DFT results

Calculations on C13H13BrCuN2O2 (P-1) with r2SCAN+rVV10 yield a net magnetization of 0.00 μB/atom.